Computed values

the study of a defect in DD-RSH-CAM (with r2SCAN+rVV10's lattice and size correction) predicts that interstitial H (H_i) in monoclinic arsenic monosulfide [C2/c, #15] has a DD-RSH-CAM acceptor ionisation energy of the defect, measured from the valence band edge of 1.52 eV, a DD-RSH-CAM energy separation between the deepest defect level and the nearer of the VBM and CBM of 1.45 eV, an interstitial H donor level below the CBM (DD-RSH-CAM) of 1.48 eV and a DD-RSH-CAM formation energy of H_i⁺ at the VBM referenced to H2 gas of 0.24 eV.